| Crystal | Symmetry | System | Theory | Remark | Magnetic moment (q = -2) [μB] |
|---|---|---|---|---|---|
| α-quartz silicon(IV) oxide | P3₂21 | (Liᵢ–Al_Si) defect complex | HSE06 hybrid DFT | some electrons of Al_Si–Li_i(-2) may be the host's own | 0 |